Simulation summary

Within r2SCAN, half-Heusler NbCoSb in F4̄3m is found to have a density of states at the Fermi level of 1.14 per eV per atom.
BaIr₂Ga₉ in P6/mmm was studied in r2SCAN, where its density of states at the Fermi level equals 0.15 per eV per atom.
SmAuAs₂ in Cmce was studied in r2SCAN, where its density of states at the Fermi level equals 0.15 per eV per atom.
Within r2SCAN+rVV10, Cs₂Au₃Sb₄ in Fmmm is found to have a density of states at the Fermi level of 0.25 per eV per atom.
MgIn₄SnSe₈ in R3m was studied in r2SCAN+rVV10, where its density of states at the Fermi level equals 0.27 per eV per atom.
YPd8Au2 in C2/m was studied in r2SCAN, where its density of states at the Fermi level equals 0.65 per eV per atom.
Within r2SCAN, MgPdAgIn in F4̄3m is found to have a density of states at the Fermi level of 0.28 per eV per atom.
Within r2SCAN, La₂Pd₄GaSn₃ in P4̄m2 is found to have a density of states at the Fermi level of 0.57 per eV per atom.
AgAuIn4 in P4/mmm was studied in r2SCAN, where its density of states at the Fermi level equals 0.32 per eV per atom.
Within r2SCAN, MgIn₁₂Bi₃ in P4/mmm is found to have a density of states at the Fermi level of 0.44 per eV per atom.
Within r2SCAN, Y₆AgGa₂ in Immm is found to have a density of states at the Fermi level of 0.54 per eV per atom.
CrNi₂Cu in P4/mmm was studied in r2SCAN, where its density of states at the Fermi level equals 0.58 per eV per atom.
Mn13Ga9 in C2/m was studied in r2SCAN, where its density of states at the Fermi level equals 0.65 per eV per atom.